Simulation summary

SrMgZn2 in P63/mmc by r2SCAN meta-GGA -> volume-normalized absorption cross section of a small nanosphere in water (400–700 nm) 23 μm²/μm³, volume-normalized absorption cross section of a small nanosphere in water (700–1350 nm) 7.7 μm²/μm³